Calculated properties

According to HSE06 with spin–orbit coupling, mobile holes (h⁺) in tetragonal MgHgSn₂P₄ in I4̄, #82 has a Seebeck coefficient at 600 K (doping 1e+18 per cm³) of 634 μV/K, a Seebeck coefficient at 600 K (doping 1e+19 per cm³) of 436 μV/K, a Seebeck coefficient at 600 K (doping 1e+20 per cm³) of 248 μV/K and a Seebeck coefficient at 600 K (doping 1e+21 per cm³) of 97 μV/K.

At the r²SCAN+U shifted to the HSE06 gap level, triclinic FeTi(PO₄)₂ in P1, #1 shows a refractive index at long wavelengths of 1.93, an electronic permittivity of 3.74, a refractive index at 589 nm of 1.91, a birefringence at long wavelengths of 0.174, a birefringence at 589 nm of 0.016 and an onset of direct absorption at 1 per μm of 0.99 eV.

At the r2SCAN meta-GGA level, orthorhombic NaTmGeO₄ in Pnma, #62 shows an electron Frohlich coupling of 2.01, an electron polaron binding of 131 meV, an electron polaron mass of 0.63 m_e, a hole Frohlich coupling of 6.24 and a mean longitudinal polar phonon of 64 meV.

According to r2SCAN meta-GGA, orthorhombic Ta₄NbRh in Cmmm, #65 has a permittivity at 633 nm (ε1) of -4.2 and a permittivity at 633 nm (ε2) of 34.